| compound | space group | functional | remark | result |
|---|---|---|---|---|
| Ag1 Pd3 | I4/mmm, No. 139 | DFT (PBEsol) | - | conventional cell volume (Z = 2) 120.2 Å³ |
| Mn3 P4 Pd1 | P2₁/m, No. 11 | r2SCAN meta-GGA | - | conventional cell volume (Z = 2) 206.7 Å³; volume per atom 12.92 Å³ |
| N2 Nb1 Sc1 | P6₃/mmc, No. 194 | DFT (PBE) | - | conventional cell volume 87.04 Å³; number of atoms in the cell 8; volume per atom 10.88 Å³ |
| pseudobrookite Ga₂TiO₅ | - | r2SCAN meta-GGA | - | conventional cell volume (Z = 4) 354.9 Å³ |
| Ca1 Ni9 O10 | P4/mmm, No. 123 | r²SCAN+U+rVV10 | - | conventional cell volume (Z = 1) 190.4 Å³ |
| As1 Cu4 La2 P2 | C222₁, No. 20 | r2SCAN meta-GGA | - | conventional cell volume 661.2 Å³; number of atoms in the cell 36 |
| chromium dibromide (CrBr₂) | C2/m, No. 12 | r²SCAN+rVV10 | not the ground state | conventional cell volume 159.9 Å³; number of formula units Z 2 |
| Cd4 Se1 Te3 | Pmm2, No. 25 | HSE06 hybrid DFT | - | conventional cell volume 269.2 Å³; number of atoms in the cell 8 |
| Ag3InSn3Bi | Pmm2 | DFT (PBEsol) | - | conventional cell volume (8 atoms) 186.9 Å³; volume per atom 23.36 Å³ |
| Ba1 O6 Ru2 Sr1 | Imm2, No. 44 | DFT (PBEsol) | - | conventional cell volume 245.9 Å³; number of atoms in the cell 20 |
| HfTiVN3 | Imm2 | HSE06 hybrid DFT | - | conventional cell volume (12 atoms) 118.9 Å³ |
| Cd1 S2 Zn1 | P3̄m1, No. 164 | DFT (PBEsol) | - | conventional cell volume 72.09 Å³; number of formula units Z 1; volume per atom 18.02 Å³ |
| bismuth iron chromium oxide (Bi₂FeCrO₆) | Pc, No. 7 | r²SCAN+U | - | conventional cell volume 242.2 Å³; number of formula units Z 2 |
| Se4 Te1 Ti1 | P2/m, No. 10 | r²SCAN+rVV10 | - | conventional cell volume 150.8 Å³; number of atoms in the cell 6 |
| CsZr8Ga2Si4As2 | Cmmm | r2SCAN meta-GGA | - | conventional cell volume 692.6 Å³; number of formula units Z 2; volume per atom 20.37 Å³ |
| As1 Ba1 O8 P1 Sr2 | R3m, No. 160 | MACE-MPA-0 (machine-learned potential) | - | conventional cell volume (hexagonal axes, 39 atoms) 562.2 Å³ |
| Li1 Na1 Nb1 S6 Ta1 | R3, No. 146 | optB88-vdW | - | conventional cell volume (hexagonal axes) 623.2 Å³; number of atoms in the cell 30; volume per atom 20.77 Å³ |
| Li1 Zn2 | P6/mmm, No. 191 | revPBE | - | conventional cell volume 46.66 Å³; number of formula units Z 1 |
| C4 Nb3 W1 | Pm3̄m, No. 221 | DFT (PBEsol) | - | conventional cell volume 86.32 Å³; number of atoms in the cell 8 |
| scandium nickel borocarbide (ScNi₂B₂C) | I4/mmm, No. 139 | r2SCAN meta-GGA | - | conventional cell volume (Z = 2) 120.0 Å³ |
| In5 La6 Sb1 | Immm, No. 71 | r2SCAN meta-GGA | - | conventional cell volume 736.1 Å³; number of formula units Z 2 |
| Ni1 O12 P4 | P1̄, No. 2 | r²SCAN+U | - | conventional cell volume 454.9 Å³; number of formula units Z 2 |
| Ge2 Hf1 Nb1 | P4/mmm, No. 123 | DFT (PBEsol) | - | conventional cell volume (Z = 1) 73.64 Å³ |
| Rh3 S2 Tl2 | R3̄m, No. 166 | r2SCAN meta-GGA | - | conventional cell volume (hexagonal axes, Z = 3) 394.6 Å³; volume per atom 18.79 Å³ |
| Ga4Al2P3N3 | Pm | DFT (PBEsol) | - | conventional cell volume (12 atoms) 182.4 Å³; volume per atom 15.20 Å³ |
| β-chromium(III) phosphate | - | DFT (PBEsol) | not the ground state | conventional cell volume (24 atoms) 245.7 Å³; volume per atom 10.24 Å³ |
| C5 Hf1 N1 Nb3 Ti2 | Cm, No. 8 | CHGNet 0.3.0 (machine-learned potential) | - | conventional cell volume (Z = 2) 268.1 Å³ |
| C4 Hf3 U1 | Pmmm, No. 47 | r2SCAN meta-GGA | - | conventional cell volume (Z = 1) 106.0 Å³; volume per atom 13.25 Å³ |
| Au1 Cu1 Sn2 | P3m1, No. 156 | CHGNet 0.3.0 (machine-learned potential) | - | conventional cell volume (Z = 3) 258.5 Å³ |
| Mn1 O4 Ta1 | I4₁md, No. 109 | HSE06 hybrid DFT | - | conventional cell volume (24 atoms) 268.3 Å³ |
| Co1 Fe6 Mn1 Pt2 | P4mm, No. 99 | DFT (PBEsol) | - | conventional cell volume 118.5 Å³; number of formula units Z 1 |
| C4 Nb4 Ta1 | I4/m, No. 87 | r2SCAN meta-GGA | - | conventional cell volume (Z = 2) 221.2 Å³ |